[r2SCAN meta-GGA] In₁₂AgSr₄ [Im3̄m]: orbital-resolved DOS at EF for Sr 4d (eV⁻¹ per Sr atom) = 0.53, orbital-resolved DOS at EF for Ag 4d (eV⁻¹ per Ag atom) = 0.044, orbital-resolved DOS at EF for In 5s (eV⁻¹ per In atom) = 0.069, orbital-resolved DOS at EF for In 5p (eV⁻¹ per In atom) = 0.41
[r2SCAN meta-GGA] Y2ZrCo2 [Immm]: orbital-resolved DOS at EF for Y 4d (eV⁻¹ per Y atom) = 0.61, orbital-resolved DOS at EF for Zr 4d (eV⁻¹ per Zr atom) = 0.91, orbital-resolved DOS at EF for Co 3d (eV⁻¹ per Co atom) = 0.71
[r2SCAN meta-GGA] Ga₆Rh₅Co [Immm]: orbital-resolved DOS at EF for Co 3d (eV⁻¹ per Co atom) = 0.40, orbital-resolved DOS at EF for Rh 4d (eV⁻¹ per Rh atom) = 0.45, orbital-resolved DOS at EF for Ga 4s (eV⁻¹ per Ga atom) = 0.051, orbital-resolved DOS at EF for Ga 4p (eV⁻¹ per Ga atom) = 0.15
[r2SCAN meta-GGA] Sc5GeBi2 [Pnma]: orbital-resolved DOS at EF for Sc 3d (eV⁻¹ per Sc atom) = 1.01, orbital-resolved DOS at EF for Ge 4s (eV⁻¹ per Ge atom) = 0.006, orbital-resolved DOS at EF for Ge 4p (eV⁻¹ per Ge atom) = 0.088, orbital-resolved DOS at EF for Bi 6s (eV⁻¹ per Bi atom) = 0.004, orbital-resolved DOS at EF for Bi 6p (eV⁻¹ per Bi atom) = 0.065
[r2SCAN+rVV10] CdK₂Sb₂ [C2/m]: orbital-resolved DOS at EF for Cd 4d (eV⁻¹ per Cd atom) = 0.002, orbital-resolved DOS at EF for Sb 5s (eV⁻¹ per Sb atom) = 0.008, orbital-resolved DOS at EF for Sb 5p (eV⁻¹ per Sb atom) = 0.099
[r2SCAN+U] CrPbO₃ [Pm3̄m]: orbital-resolved DOS at EF for Pb 6s (eV⁻¹ per Pb atom) = 0.021, orbital-resolved DOS at EF for Pb 6p (eV⁻¹ per Pb atom) = 0.13, orbital-resolved DOS at EF for Cr 3d (eV⁻¹ per Cr atom) = 1.22, orbital-resolved DOS at EF for O 2p (eV⁻¹ per O atom) = 0.38
[r2SCAN meta-GGA] Cr2RhIr [Pmm2]: orbital-resolved DOS at EF for Cr 3d (eV⁻¹ per Cr atom) = 0.67, orbital-resolved DOS at EF for Rh 4d (eV⁻¹ per Rh atom) = 0.56, orbital-resolved DOS at EF for Ir 5d (eV⁻¹ per Ir atom) = 0.52
[r2SCAN meta-GGA] Zr₃O [R32]: orbital-resolved DOS at EF for Zr 4d (eV⁻¹ per Zr atom) = 0.44, orbital-resolved DOS at EF for O 2p (eV⁻¹ per O atom) = 0.020